With DFT-r2SCAN, we obtain for ClF19GeIn3P3 (P1) a unit cell volume (27 atoms) of 455.0 Å³.
Calculations on Cd2Hg2S3Te (P3m1) with DFT-PBEsol yield a volume of the conventional unit cell of 217.9 Å³ and a number of atoms in the cell of 8.
Calculations on Mg6S5Se (C2/m) with SCAN+rVV10 yield a conventional cell volume of 427.1 Å³ and a number of formula units Z of 2.
Calculations on As11Be4Sn (C2/m) with DFT-r2SCAN yield a unit cell volume (64 atoms) of 1363 Å³ and a volume per atom of 21.29 Å³.
Calculations on Cu2Ga9Y3 (Immm) with DFT-r2SCAN yield a unit cell volume (Z = 2) of 498.1 Å³.
With DFT-r2SCAN, we obtain for AlBe3Ni2Pd2 (P4/mmm) a volume of the conventional unit cell (8 atoms) of 85.52 Å³.
With PET-OMat-S (machine-learned potential), we obtain for Cs4SSe (P4/mmm) a unit cell volume of 293.8 Å³, a number of formula units Z of 1 and a volume per atom of 48.97 Å³.
Calculations on O8ScTa2Y (P1) with DFT-PBEsol yield a unit cell volume of 135.8 Å³, a number of formula units Z of 1 and a volume per atom of 11.32 Å³.
Calculations on L10 AuCu (P4/mmm) with DFT-PBEsol yield a unit cell volume (Z = 1) of 28.40 Å³.
Calculations on Pb2ScNbO6 (Pmm2) with DFT-PBEsol yield a unit cell volume of 136.5 Å³ and a number of formula units Z of 1.
Calculations on LaAuZnGa2 (I-4m2) with DFT-PBEsol yield a cell volume (Z = 2) of 196.2 Å³.
Calculations on CClN (I4mm) with vdW-DF3-opt2 yield a unit cell volume of 134.6 Å³ and a number of atoms in the cell of 6.
Calculations on Al2InN6Sc3 (C2) with DFT-r2SCAN yield a cell volume V of 254.9 Å³ and a number of atoms in the cell of 24.
With PET-OMAD-S (machine-learned potential), we obtain for AlBaInPd2 (P4/nmm) a unit cell volume of 221.4 Å³ and a number of formula units Z of 2.
With MACE-MPA-0 (machine-learned potential), we obtain for Rb2VF2Br4 (I4/mmm) a volume of the unit cell of 591.4 Å³ and a number of atoms in the cell of 18.
With PET-MAD-S 1.6+D3(BJ) (machine-learned potential), we obtain for zinc-blende AlP (F-43m) a unit cell volume (Z = 4) of 161.9 Å³ and a volume per atom of 20.24 Å³.